Calculated properties

compound, symmetry, theory, remark, result
Nb2MnGa3, R-3m, r²SCAN, -, elastic constant (C11) 277 GPa; elastic constant (C12) 85.6 GPa; elastic constant (C13) 91.7 GPa; elastic constant (C33) 303 GPa; elastic constant (C44) 109 GPa; elastic constant (C14) 5.1 GPa
As4 Ca2 Li4 Th1, Immm, r²SCAN, -, volume 20.5 Å³/atom
Cr2 O7 Y2, I4_1/a, r2SCAN+U, -, hole mass (in the ab plane) 2.7 m_e; hole mass (along c) 7.0 m_e
film of Rb2HgO2(001) (I4/mmm) on CuPN2(101) (I-42d), -, r2SCAN+rVV10 with HSE06 band edges, -, valence offset (film less substrate) -0.23 eV; conduction offset (film less substrate) -0.13 eV
MoAlB MAB phase, Cmcm, r2SCAN+SOC, "The undoped crystal's own electrons and holes change the coefficient by 10 μV/K or more up to 10²¹ per cm³ at 300 K, up to 10²¹ at 600 K and up to 10²¹ at 900 K, and the second set's often at heavier doping and lower temperature too. Those values, of which some even have their sign reversed, hang on the overlap, and on giving electrons and holes the same relaxation time. r2SCAN can close a real gap. HSE06 gives these bands no gap", undoped carriers of each sign (300 K) 1.4e+21 per cm³; undoped carriers of each sign (600 K) 1.5e+21 per cm³; undoped carriers of each sign (900 K) 1.7e+21 per cm³
Lu3Co, Pnma, r²SCAN, -, mean Bader charge (Lu) 0.84 e; mean Bader charge (Co) -2.53 e
Al1 H6 Li1 Mg1, P4_2nm, r²SCAN, -, energy above hull 9 meV/atom; cohesive energy 2.56 eV/atom; density 1.34 g/cm³
As1 Bi1 Ga2, I-42d, r2SCAN+rVV10, -, colour CIELAB (L*) 72; colour CIELAB (a*) 1; colour CIELAB (b*) 3; colour CIELAB (C*) 4
Ac1 K3 Pr2 S6, C2/m, r2SCAN+rVV10, -, electron density of states mass 1.3 m_e; effective density of conduction states at 300 K 3.6e+19 per cm³; distance to the next conduction band 0.40 eV; hole mass 1.4 m_e; hole density of states mass 2.2 m_e; effective density of valence states at 300 K 8e+19 per cm³
Ga5 Sc4 Zr1, P4/mmm, r²SCAN, -, states at the Fermi level per eV per atom of its element (Sc 3d) 0.84; states at the Fermi level per eV per atom of its element (Zr 4d) 0.89; states at the Fermi level per eV per atom of its element (Ga 4s) 0.036; states at the Fermi level per eV per atom of its element (Ga 4p) 0.23
ZnSnAs2 (zinc tin arsenide), R3m, HSE12s, -, density of states within about 0.2 eV of the Fermi level 0.014 states/eV per atom; energy relative to the I-42d structure 46.41 meV/atom
Fe2 Zn1, Cmcm, r²SCAN, -, field gradient Vzz (Zn) -1.81 ×10²¹ V/m²; field gradient's asymmetry (Zn) 0.11; quadrupole coupling size (Zn) 5.34 MHz; highest NQR line (Zn) 1.60 MHz